| Compound | Space group | Case | Method | Eg (G0W0/HSE06) [eV] | Minimum spin-conserving direct band gap (HSE06+G0W0) [eV] | Exchange splitting of the conduction band minimum from G0W0 on top of HSE06 [eV] | Splitting between majority- and minority-spin valence band edges in HSE06-based G0W0 [eV] |
|---|---|---|---|---|---|---|---|
| NiK₂N₂H₂ | C2/m | start: HSE06 | G0W0@HSE06 | 3.95 | 3.96 | 0.00 | 0.00 |